Computed values

When Y$_8$Ge$_5$As (I$\bar{4}$, #82) is calculated with r2SCAN, the total magnetic moment per atom is 0.0 μ_B/atom. We ran HSE06 + SOC on CuAlTe$_2$ (Pm, #6) and found that its undoped electrical conductivity over relaxation time at 600 K is 1.1e-05 ×10¹⁸ per Ω m s and its undoped electrical conductivity over relaxation time at 900 K is 0.0016 ×10¹⁸ per Ω m s. When a (11$\bar{2}$0)-oriented surface of K$_4$CdCl$_6$ (R$\bar{3}$c, #167) (terminated by 2 K over 2 Cl, from the bulk band edges) is calculated with r²SCAN+rVV10, the surface electron affinity χ is 1.6 eV. We ran HSE06 on a random alloy of Zn0.364Cd0.636S (F-43m) and found that its calculated energy gap is 2.4 eV. We ran r2SCAN on Y$_6$GeSe$_2$S$_3$ (C2/m, #12) and found that its mean Bader effective charge Q$_B$ of Y is 1.73 e, its mean Bader effective charge Q$_B$ of Ge is -2.19 e, its mean Bader effective charge Q$_B$ of Se is -1.56 e and its mean Bader effective charge Q$_B$ of S is -1.70 e. When Y$_3$Pt$_2$Sn$_3$ (Cmcm, #63) is calculated with r2SCAN, the mean atomic volume is 23 Å^3/atom. We ran HSE06 on Mg$_2$ScPd$_3$ (P4/mmm, #123) (+1.5% uniaxial strain parallel to [110]) (remark: without LO-TO splitting) and found that its highest optical phonon frequency at Γ is 312 cm-1. When Al$_3$BN$_4$ (R3m, #160) is calculated with PBE0, the calculated E$_g$^dir is 5.836 eV. When the (11-20) surface of NbMoN2 (P63/mmc) (4.3 Å film) is calculated with PBEsol, the N(E) within ~0.2 eV of E$_F$ is 0.848 states/eV per atom. When NbNiPd (Cmcm, #63) is calculated with r2SCAN, the Nb 4d contribution to N(E$_F$) in states per eV per Nb atom is 0.81, the Ni 3d contribution to N(E$_F$) in states per eV per Ni atom is 0.43 and the Pd 4d contribution to N(E$_F$) in states per eV per Pd atom is 0.21. When holes in YbHgSn (P63mc) is calculated with r²SCAN + SOC (remark: The undoped crystal's own electrons and holes change the coefficient by 10 μV/K or more up to 10²¹ per cm³ at 300 K, up to 10²¹ at 600 K and up to 10²¹ at 900 K, and the second set's often at heavier doping and lower temperature too. Those values, of which some even have their sign reversed, hang on the overlap, and on giving electrons and holes the same relaxation time. r2SCAN can close a real gap), the absolute Seebeck coefficient S(T = 600 K) at doping level N = 1e+18 cm⁻³ is -70 μV K⁻¹, the absolute Seebeck coefficient S(T = 600 K) at doping level N = 1e+19 cm⁻³ is -70 μV K⁻¹, the absolute Seebeck coefficient S(T = 600 K) at doping level N = 1e+20 cm⁻³ is -71 μV K⁻¹ and the absolute Seebeck coefficient S(T = 600 K) at doping level N = 1e+21 cm⁻³ is -78 μV K⁻¹. When Ba$_2$MoWO$_6$ (Fm$\bar{3}$m, #225) is calculated with PBEsol, the total magnetic moment per atom is 0.1 μ_B/atom. We ran HSE06 + SOC on free holes in C$_{20}$H$_{26}$O$_{16}$Zn$_2$ (P$\bar{1}$, #2) (remark: The holes are so heavy that they may hop rather than move in bands, which the calculation assumes) and found that its highest power factor normalised by the relaxation time at 300 K is 6.2 ×10¹⁰ W/(m K² s), its highest power factor normalised by the relaxation time at 600 K is 6.8 ×10¹⁰ W/(m K² s) and its highest power factor normalised by the relaxation time at 900 K is 6.0 ×10¹⁰ W/(m K² s). When Na$_4$IrO$_4$ (I4/m, #87) is calculated with GW (G0W0 from r²SCAN), the calculated E$_g$ (direct) is 2.79 eV, the Z factor at the valence band edge is 0.72 and the quasiparticle renormalization factor Z at the CBM is 0.72. When MgCd2Hg2Te5 (C2/m) is calculated with r2SCAN, the mean atomic volume is 28 Å^3/atom. When Ru2TiSi (Fm-3m) is calculated with r2SCAN, the nearest-neighbour Ru–Si distance is 2.58 Å and the nearest-neighbour Ru–Ti distance is 2.58 Å. We ran r²SCAN with HSE06 band edges on the point defect v$_{\mathrm{Sr}}$ in Sr$_3$GaN$_3$ (P6$_3$/m, #176) (remark: further charges may be stable) and found that its ZPL energy for hole capture by the -1 charge state is 0.88 eV and its d$_{FC}$ (hole capture, initial charge state -1) is 0.57 eV. When CuHg$_2$AlSe$_4$ (I$\bar{4}$, #82) (300 K) is calculated with r²SCAN+rVV10, the lattice thermal conductivity κ$_L$ in the a direction is 0.71 W/(m·K), the κ$_L$ along b is 0.71 W/(m·K) and the κ$_L$ along c is 0.71 W/(m·K). When RhPdPt4 (Fddd) is calculated with r2SCAN, the ρλ figure of merit along the worst transport axis is 7.45 ×10⁻¹⁶ Ω m² and the spin polarization of the current is 8 %. When Mg on Sn's site in α-SnO (P4/nmm) (in the growth that favours it most) is calculated with r²SCAN+rVV10 with HSE06 band edges, the formation energy for E$_F$ in the middle of the band gap is 0.94 eV. We ran PET-OMat-S (machine-learned potential) on Hf2W3Pt (R-3m) and found that its bulk modulus B$_0$ is 219 GPa. We ran r²SCAN+U on ScRhMo$_2$O$_8$ (Immm, #71) and found that its crystallographic density D$_x$ is 5.76 g cm⁻³ and its E$_{compound}$ − E$_{competing}$ phases is 27 meV atom⁻¹. When HfS (Fm$\bar{3}$m, #225) is calculated with r2SCAN, the calculated energy gap is 0.0 eV. We ran r2SCAN on La$_3$MgO (Pm$\bar{3}$m, #221) and found that its mean atomic volume is 27 Å^3/atom. When a film of P6$_3$/mmc MoTe$_2$ (0001) on Fm$\bar{3}$m SrF$_2$ (111) is calculated with r²SCAN+rVV10 with HSE06 band edges, the valence band offset of the film with respect to the substrate is 4.49 eV and the conduction band offset of the film with respect to the substrate is -3.37 eV. When Ag$_2$BiGeS$_4$ (Pmn2$_1$, #31) is calculated with r²SCAN+rVV10, the number of electrons in occupied 4s states per Ge atom is 1.2, the occupied Ge 4s band center relative to the Fermi level is -11.51 eV, the number of electrons in occupied 4p states per Ge atom is 2.2, the number of electrons in occupied 3p states per S atom is 4.7 and the occupied S 3p band center relative to the Fermi level is -4.38 eV. We ran r2SCAN on MgPtIn$_2$ (Cmcm, #63) and found that its number of electrons in occupied 5d states per Pt atom is 9.1, its occupied Pt 5d band center relative to the Fermi level is -3.60 eV, its number of electrons in occupied 5s states per In atom is 1.2, its occupied In 5s band center relative to the Fermi level is -5.99 eV, its number of electrons in occupied 5p states per In atom is 2.4 and its occupied In 5p band center relative to the Fermi level is -3.49 eV. When C$_7$H$_4$N$_2$O$_2$ (P2$_1$2$_1$2$_1$, #19) is calculated with r²SCAN+rVV10, the effective mass of electrons is 3.50 m₀. When SmGa (Cmcm) is calculated with r2SCAN, the net non-4f magnetic moment is 0.29 μB per formula unit, the μ₀M (excl. 4f moments) is 0.066 T and the Fermi-level spin polarization in percent (4f moments excluded) is 36. When Hf$_6$Fe$_{16}$Si$_7$ (Fm$\bar{3}$m, #225) is calculated with r2SCAN, the bulk modulus B$_0$ is 160 GPa. We ran vdW-DF2, Reuss's bound, as under hydrostatic pressure on CaMgSi$_2$O$_6$ diopside and found that its bulk modulus B$_0$ is 99 GPa. Measurements on it find a bulk modulus of 109 GPa (diopside, isothermal, P-V-T X-ray diffraction). When ZrMnFe (Amm2) is calculated with PBEsol, the total magnetic moment per atom is 0.0 μ_B/atom.